Simulation summary

AcScIrO₆ [P312] was studied in r2SCAN, where its distance to the next valence band of its spin equals 0.07 eV.